At the DFT-PBEsol level, Hf2Ti3ZnB8 [R-3m] shows a density of 7.64 g/cm³, an energy above competing phases of 42 meV/atom and a states at Fermi level of 0.19 per eV per atom.
According to r²SCAN+rVV10, AlCaSrSiOxNy glass (Al:Ca:Sr:Si = 46:25:22:7, O:N = 65:35) (remark: a learned potential made the glass) has a density of 3.374 g/cm³, a Young's modulus of 101 GPa, a mean coordination of the cations of 4.87, a mean bond length of 2.205 Å and a formation energy of -2.50 eV/atom.
At the DFT-r2SCAN level, Ru₂Ir₂BeSi₂ [Pnma, no. 62] shows a density of 12.49 g/cm³, a cohesive energy of 6.31 eV/atom and a states at Fermi level of 0.351 per eV per atom.
According to r²SCAN+rVV10, Zn₀.₄Al₀.₃₁Ga₀.₂₉O₁.₃ glass (remark: a learned potential made the glass) has a density of 4.55 g/cm³.
According to r²SCAN+rVV10, SiSrAlZrOxNy glass (Si:Sr:Al:Zr = 28:26:23:23, O:N = 56:44) (remark: a learned potential made the glass) has a density of 4.01 g/cm³.
At the DFT-r2SCAN level, ordered Hf₀.₂₅Ti₀.₇₅O₂ [P-1, no. 2] shows a density of 6.09 g/cm³, an energy above competing phases of 50 meV/atom and a cohesive energy of 6.99 eV/atom.
At the DFT-r2SCAN level, As₂CuO₄ [P4/ncc, no. 130] (remark: not the ground state) shows a density of 4.969 g/cm³, a mean distance to the nearest neighbour of 1.830 Å, a lattice constant a of 8.433 Å, a lattice constant c of 5.214 Å and a mean distance from the As site to its 4 nearest neighbours of 1.956 Å. In experiments on As2CuO4 (trippkeite, P42/mbc), the density is 4.49 g/cm³ (single crystal).
According to r²SCAN+rVV10, amorphous GeS2 (remark: a learned potential made the glass) has a density of 2.67 g/cm³.